First-principles data

ErBi2O4Cl (P4/mmm), for T = 300 K by DFT (r2SCAN) -> κ_L ∥ a (within one 100 nm grain) 6.8 W/m-K, lattice thermal conductivity κ_L of an individual 100 nm crystallite along the b axis 6.8 W/m-K, κ_L along c in a single 100 nm grain 0.84 W/m-K
ZnIrSbO6 (P42nm), at 600 K by DFT (r2SCAN) -> lattice thermal conductivity 8.0 W/m-K, κ_L (isotopically pure) 8.1 W/m-K, lattice thermal conductivity κ_L for 100 nm grains 5.7 W/m-K, phononic thermal diffusivity 2.3 mm²/s, volumetric heat capacity at constant volume 3.44 MJ/(m³ K), anharmonic linewidth/frequency (heat-capacity-weighted, %) 2.3
In(101) contact to Te(10-10) by r2SCAN+rVV10 with HSE06 band edges (remark: this method failed a lab check: a barrier's change between two metals on one substrate) -> electron Schottky barrier 0.491 eV, hole Schottky barrier -0.0791 eV
ZnGaAlSe4 (I-4), electrons by r2SCAN + spin-orbit coupling -> Seebeck coefficient α for a doping density of 1e+18/cm³ at 600 K -382 μV/K, Seebeck coefficient α for a doping density of 1e+19/cm³ at 600 K -197 μV/K, Seebeck coefficient α for a doping density of 1e+20/cm³ at 600 K -92 μV/K
La8In2Sn (Immm) by DFT (r2SCAN) -> calculated energy gap including spin-orbit interaction 0.00 eV
LiAlS2 (I-42d) by PET-OMat-S (machine-learned potential) (remark: without LO-TO splitting) -> highest-frequency Γ mode without LO–TO splitting 426 cm-1
Pd2PtCu2 (Pm) by hybrid DFT (HSE06) -> V/N 13.9 Å3/atom
Hf2Sn (I4/mcm) by PET-OMat-S (machine-learned potential) -> lowest zone-centre optic mode frequency (negative when imaginary) 33.93 cm-1
Li2CoI4 (I-42m) by r2SCAN+U+rVV10 -> m* of holes parallel to the (001) plane 2.4 m_0, hole eff. mass (c direction) 2.0 m_0
Sr3YTe4 (Cmmm) by r2SCAN+rVV10 -> avg. Bader charge (Sr) 1.43 e, avg. Bader charge (Y) 1.77 e, avg. Bader charge (Te) -1.52 e
Mo5RuGe2 (P-4m2) by DFT (r2SCAN) -> E_form -0.08 eV atom⁻¹
Na2PtO2 (Immm) by DFT (r2SCAN) -> energy above the convex hull 0.0 meV per atom, atomization energy per atom 3.95 eV atom⁻¹, crystallographic density D_x 6.71 g/cc, ΔH_f (incl. SOC) -1.247 eV atom⁻¹
TiNb2Ir (Ama2) by DFT (r2SCAN) -> imaginary part of the dielectric constant due to interband transitions at 3 eV 17, imaginary part of the dielectric constant due to interband transitions at 5 eV 13
Sc8MnGa2 (Immm) by DFT (r2SCAN) -> maximum spin moment within an atomic sphere 3.99 μ_B
baddeleyite (ZrO2), magnesium–calcium defect pair (Mg_Zr–Ca_Zr) by hybrid DFT (HSE06) -> binding energy (isolated defects minus complex) for Fermi level in the middle of the gap -0.57 eV, binding energy (isolated defects minus complex) for Fermi level at the conduction band minimum -0.57 eV
tetragonal SrTiO3, vacancy-mediated titanium self-diffusion, q = -4 by RPA+ on HSE06's orbitals (remark: The elastic band doubled back on itself, so its highest point may not be the hop's lowest saddle; not checked against measurements) -> 2NN hop barrier (d = 3.91 Å) 5.38 eV
Ca4MnF10 (R-3m) by r2SCAN+U -> bulk modulus divided by modulus of rigidity 2.25, longitudinal sound velocity v_L 6.58 km s⁻¹, speed of sound (transverse waves) 3.48 km s⁻¹, average sound velocity 3.89 km s⁻¹, Debye temperature 492 K, amorphous limit of the lattice thermal conductivity 1.4 W/m-K
Sr2RhPd3In4 (P-4m2) by DFT (r2SCAN) (remark: metallic, and in good metals electrons carry most of the heat) -> bulk modulus divided by modulus of rigidity 5.87, longitudinal sound velocity v_L 3.52 km s⁻¹, speed of sound (transverse waves) 1.31 km s⁻¹, average sound velocity 1.49 km s⁻¹, Debye temperature 156 K, amorphous limit of the lattice thermal conductivity 0.42 W/m-K
Ti4Ta2Al3C3 (C2/c) by DFT (r2SCAN) -> Ti 3d orbital occupancy per atom 2.8, centre of gravity of the occupied Ti 3d states with respect to the Fermi energy -2.34 eV, Ta 5d orbital occupancy per atom 3.9, centre of gravity of the occupied Ta 5d states with respect to the Fermi energy -3.11 eV, Al 3p orbital occupancy per atom 2.3, centre of gravity of the occupied Al 3p states with respect to the Fermi energy -2.79 eV
Rb3MnCl5 (I4/mcm) by r2SCAN+U+rVV10 -> m* of holes parallel to the (001) plane 15 m_0, hole eff. mass (c direction) 16 m_0
KLi2Sb (R-3m) by DFT (r2SCAN) -> V/N 27.8 Å3/atom
CaMn2Bi2(01-11) surface (P-3m1) by DFT (r2SCAN) -> surface energy σ 0.68 J/m^2
V4W5Mo2 (C2/m) by DFT (r2SCAN) -> C11 390 GPa, C12 189 GPa, C13 221 GPa, C22 393 GPa, C23 213 GPa, C33 375 GPa
YZnNiGe2 (F222) by r2SCAN+rVV10 -> density of states within about 0.4 eV of the Fermi energy 0.228 states/eV per atom
GaO (Imm2) by DFT (r2SCAN) -> static ε_r 7.6
MgB4 (Pnma) by DFT (r2SCAN) -> elastic shear modulus 120 GPa, E 289 GPa
LaCo2SiP (I4mm) by DFT (r2SCAN) -> ħω_p 4.05 eV, root mean square (RMS) electron velocity on the Fermi surface 4.50 ×10⁵ m/s, bulk resistivity × electron mean free path 14.4 ×10⁻¹⁶ Ω m², smallest principal plasma frequency 3.58 eV, largest intraband plasma frequency 4.85 eV, ρλ product along the best axis 10.6 ×10⁻¹⁶ Ω m²
PbWO4(101)/Ni(111) interface by r2SCAN+rVV10 -> separation between the metal and substrate slabs 2.05 Å
Mo2O3(PO4)2 (Pnma) by DFT (r2SCAN) -> nearest-neighbour P–O distance 1.49 Å, nearest-neighbour Mo–O distance 1.66 Å
La3AgIn12 (P4/mmm) by DFT (r2SCAN) -> imaginary part of the dielectric constant due to interband transitions at 0.5 eV 95, imaginary part of the dielectric constant due to interband transitions at 0.75 eV 81, imaginary part of the dielectric constant due to interband transitions at 1 eV 56, imaginary part of the dielectric constant due to interband transitions at 1.25 eV 54, imaginary part of the dielectric constant due to interband transitions at 1.5 eV 41, imaginary part of the dielectric constant due to interband transitions at 2 eV 22
La4Zr3O12 (P1), self-localized electron by DFT (r2SCAN) -> self-trapping energy 0.66 eV, level depth from the CBM (E_CBM − E) 2.33 eV, strain energy of the distorted lattice 1.67 eV
C7H5Cl2NO (P-1) by r2SCAN+rVV10 -> ⟨V_Bader⟩(C) 9.9 Å^3, ⟨V_Bader⟩(H) 5.2 Å^3, ⟨V_Bader⟩(O) 15.9 Å^3, ⟨V_Bader⟩(N) 13.2 Å^3, ⟨V_Bader⟩(Cl) 28.5 Å^3